First-principles data

crystal  space group  case  method  atomic volume [Å³/atom]
La3Y3InGa2Ge3  C2  -3% biaxial strain parallel to (001)  HISS  25
Rh4AsTe3  Pmm2  -  DFT (r2SCAN)  19
MgNbCu2  Fm-3m  -  HISS  15
Y2AlInN4  Cmmm  -  DFT (PBEsol)  13